DFT results

When Ca2MgSiF2 in P63/mmc is calculated with r²SCAN, the unit cell volume (12 atoms) is 230.5 Å³.